| compound | symmetry | theory | remark | net magnetization [μB/atom] |
|---|---|---|---|---|
| NdPdAg₄As₂ | P2₁/m | r2SCAN | 4f moments left out | 0.0 |
| LaFeC₂ | Amm2 | r2SCAN | - | 0.0 |
| ZrCrCN | P3m1 | HSE03 | - | 0.7 |
| ZnAl₂GeP₄ | P4̄2m | r2SCANh | - | 0.0 |